ZnGaAlSe4 (No. 82) | DFT (r2SCAN) | effective LO phonon energy ħω_LO 32 meV